Tl2BaIrO6 [Pmn21]; DFT (r2SCAN); N(E_F) with SOC 0.22 per eV per atom
CoNiCu [P3m1], at a pressure of 8 GPa; PET-OMat-S (machine-learned potential); volume per atom 11 Å^3/atom
ThGe2 [Cmmm]; DFT (r2SCAN); V_zz at the Th nucleus -11.6 ×10²¹ V/m²; Th quadrupolar asymmetry parameter η_Q 0.23; Th quadrupolar coupling magnitude 874 MHz; max. NQR freq. (Th) 260 MHz
ilmenite-type ZnSnO3 [R-3], interstitial Zn, in the growth that favours it most; r2SCAN with HSE06 band edges (remark: further charges may be stable); formation energy in the +2 charge state with the Fermi level at the valence band maximum -4.13 eV; formation energy in the 0 charge state with the Fermi level at the valence band maximum 2.49 eV
RbMo3Se3 [P63/m]; r2SCAN + SOC (remark: The undoped crystal's own electrons and holes change the coefficient by 10 μV/K or more up to 10²⁰ per cm³ at 300 K, up to 10²⁰ at 600 K and up to 10²⁰ at 900 K, and the second set's often at heavier doping and lower temperature too. Those values, of which some even have their sign reversed, hang on the gap, and on giving electrons and holes the same relaxation time. r2SCAN can close a real gap. HSE06 gives these bands no gap); relaxation-time-normalized electrical conductivity of the undoped crystal at 300 K 54 ×10¹⁸ per Ω m s; relaxation-time-normalized electrical conductivity of the undoped crystal at 600 K 64 ×10¹⁸ per Ω m s; relaxation-time-normalized electrical conductivity of the undoped crystal at 900 K 65 ×10¹⁸ per Ω m s
RbNi2Al9 [P6/mmm]; DFT (r2SCAN); mean formation energy of a set of vacancies 0.94 eV
Zr2FePdSb2 [I-42d]; DFT (r2SCAN); convex hull distance ΔE_hull 0.0 meV atom⁻¹; atomisation energy per atom 4.93 eV/atom; ρ_calc 8.12 g/cm³; formation energy E_f calculated with spin–orbit coupling (SOC) -0.720 eV/atom
LiInGaCl5 [C2/c]; r2SCAN+rVV10; In quadrupolar coupling magnitude 170 MHz; max. NQR freq. (In) 28.2 MHz; V_zz at the Ga nucleus -2.72 ×10²¹ V/m²; Ga quadrupolar asymmetry parameter η_Q 0.40; Ga quadrupolar coupling magnitude 11.2 MHz; max. NQR freq. (Ga) 5.76 MHz
ordered SnS0.75Se0.25 [P4/mmm], with the lattice vectors of Pb4S3Se; DFT (r2SCAN); average distance from each atom to its closest neighbor 2.973 angstrom; mean distance between the tin site and the 6 closest atoms 3.015 angstrom
CdBeSe2 [Pmc21]; DFT (r2SCAN); convex hull distance ΔE_hull 53 meV atom⁻¹; atomisation energy per atom 3.28 eV/atom; ρ_calc 5.18 g/cm³
V3Mn2Fe [P4/mmm]; PBEsol+DMFT; theoretical E_g 0.0 eV
K2Zr(IO3)6 [R-3]; DFT (r2SCAN); convex hull distance ΔE_hull 0.0 meV atom⁻¹; atomisation energy per atom 3.40 eV/atom; ρ_calc 4.65 g/cm³; formation energy E_f calculated with spin–orbit coupling (SOC) -0.937 eV/atom
Sc2YAl2N5 [R3m], +3% (0001) biaxial strain; SOGGA; lowest q = 0 optical phonon frequency ν_opt (minus sign if imaginary) 110.5 1/cm
Hf3CS3 [P21/m]; DFT (r2SCAN); C44 67.7 GPa; C55 56.5 GPa; C66 81.0 GPa; C15 -3.1 GPa; C25 -0.2 GPa; C35 -4.6 GPa
La2Co14B [P42/mnm]; DFT (r2SCAN); 5d-projected local density of states at the Fermi level per eV per lanthanum atom 0.50; 4f-projected local density of states at the Fermi level per eV per lanthanum atom 0.086; 3d-projected local density of states at the Fermi level per eV per cobalt atom 0.78; 2p-projected local density of states at the Fermi level per eV per boron atom 0.28
CuRe2(NH3)4O8 [P-1]; r2SCAN+rVV10 shifted to the HSE06 gap; long-wavelength index of refraction 1.79; ε_∞ 3.19; n(589 nm) 1.82; long-wavelength refractive-index anisotropy 0.019; optical birefringence at 589 nm 0.025; Abbe number 33
cubic HoTl(110) on cubic Gd2O3(110); r2SCAN+rVV10 with HSE06 band edges (remark: this method failed a lab check: a barrier's change between two metals on one substrate; 4f levels left out); barrier height Φ_Bn 0.71 eV; barrier height Φ_Bp 4.68 eV
La4CON2 [I4/mmm]; DFT (PBEsol) (remark: the magnetic order is undecided); net magnetization 0.1 μB per atom
Sc2GeS [R-3m]; DFT (r2SCAN); net magnetization 0.0 μB per atom
cubic CoSb3(110)/monoclinic ZrSe3(001) interface; r2SCAN+rVV10 with HSE06 band edges; valence-band offset (CoSb3 minus ZrSe3) 0.340 eV; conduction-band offset (CoSb3 minus ZrSe3) 0.187 eV
NbPt [Amm2], [001] axis strained uniaxially by +0.5%; DFT (PBEsol); volume per atom 16 Å^3/atom
VRh4Zn2Ge [P4/mmm]; DFT (r2SCAN); Neel temperature 102 K; magnetic ordering temperature in the mean-field approximation 124 K; Curie–Weiss temperature -62 K; magnon bandwidth 60 meV; maximum magnon velocity 25 km s⁻¹
CsAuUS3 [Cmcm]; r2SCAN+rVV10; convex hull distance ΔE_hull 0.0 meV atom⁻¹; atomisation energy per atom 4.68 eV/atom; ρ_calc 6.80 g/cm³; formation energy E_f calculated with spin–orbit coupling (SOC) -1.375 eV/atom
(11-24)-oriented CoMoN2 surface [P63/mmc]; DFT (r2SCAN); workfunction 4.5 eV
LaPdGe2 [Cmcm]; DFT (r2SCAN); bulk resistivity at room temperature 30 uOhm cm
Ti8Ga4N [P4/mmm], (001) surface; DFT (r2SCAN); surface energy σ 1.8 J/m2
SrGa2Se4 [Cccm]; hybrid DFT (HSE06); theoretical lowest direct bandgap 2.88 eV; theoretical fundamental gap including spin–orbit effects 2.74 eV
Sc6As5Se [R3m]; DFT (r2SCAN); volume per atom 21 Å^3/atom
MgPtBi [F-43m]; DFT (r2SCAN); theoretical E_g 0.0 eV
TlTiO(PO4) [Pna21]; DFT (r2SCAN); effective mass of electrons along the crystallographic c axis 2.8 m_0; electron mass parallel to the b-axis 6.2 m_0; m_e*[100] 12 m_0
HfMnB4 [Pbam]; DFT (r2SCAN); d_NN(B–B) 1.70 angstrom; minimum Mn–B interatomic distance 2.17 angstrom; minimum Hf–B interatomic distance 2.47 angstrom
Ba3Pb2BiO9 [P-1]; DFT (r2SCAN); spin polarization P of the electric current (P < 0 for minority spin) 0.00 %; minimum directional plasma frequency 2.64 eV; ħω_p (largest principal component) 3.01 eV; product of bulk resistivity and electron mean free path 54.3 10⁻¹⁶ Ω m²; resistivity × electron MFP, best axis 49.3 10⁻¹⁶ Ω m²; ρλ along the worst axis 62.1 10⁻¹⁶ Ω m²